Simulation summary

Calculations on monoclinic La3Rh2Ge4 in C2/m with r²SCAN yield an Im ε_inter at ħω = 3 eV of 12 and an Im ε_inter at ħω = 5 eV of 9.3.